compound  symmetry  system  functional  remark  activation barrier Ea for dissociating gaseous CH4 on the surface, calculated with the RPBE functional [eV]  transition-state energy ETS for dissociative adsorption of CH4 with the RPBE functional [eV]  final-state energy EFS for CH4 dissociation (adjacent fragments, RPBE) [eV]
hexagonal FeCo5Ge3  P6_3/mcm  (10-10) slab  RPBE  on the first side of (10−10), next to Co  1.20  1.20  0.87